formula  theory  remark  result
Ge–Sb–Te–S glass (15 at.% Ge, 17 at.% Sb, 47 at.% Te and 21 at.% S)  r2SCAN+rVV10  a learned potential made the glass  harmonic phonon specific heat at 100 K 0.187 kJ/(kg K); harmonic phonon specific heat at 150 K 0.215 kJ/(kg K); harmonic phonon specific heat at 200 K 0.229 kJ/(kg K); harmonic phonon specific heat at 250 K 0.237 kJ/(kg K); harmonic phonon specific heat at room temperature 0.242 kJ/(kg K); harmonic phonon specific heat at 400 K 0.247 kJ/(kg K)
Si0.61Ti0.25Al0.08Zr0.06Ox glass  r2SCAN+rVV10  a learned potential made the glass  harmonic phonon specific heat at 100 K 0.253 kJ/(kg K); harmonic phonon specific heat at 150 K 0.396 kJ/(kg K); harmonic phonon specific heat at 200 K 0.514 kJ/(kg K); harmonic phonon specific heat at 250 K 0.610 kJ/(kg K); harmonic phonon specific heat at room temperature 0.689 kJ/(kg K); harmonic phonon specific heat at 400 K 0.805 kJ/(kg K)
glassy Co–Fe–Si–B (60 at.% Co, 19 at.% Fe, 5 at.% Si and 16 at.% B)  r²SCAN  a learned potential made the glass  harmonic phonon specific heat at 100 K 0.228 kJ/(kg K); harmonic phonon specific heat at 150 K 0.325 kJ/(kg K); harmonic phonon specific heat at 200 K 0.382 kJ/(kg K); harmonic phonon specific heat at 250 K 0.418 kJ/(kg K); harmonic phonon specific heat at room temperature 0.441 kJ/(kg K); harmonic phonon specific heat at 400 K 0.467 kJ/(kg K)
Ge–Sb–Se–S glass (22 at.% Ge, 20 at.% Sb, 19 at.% Se and 39 at.% S)  r2SCAN+rVV10  a learned potential made the glass  harmonic phonon specific heat at 500 K 0.357 kJ/(kg K); harmonic phonon specific heat at 600 K 0.360 kJ/(kg K)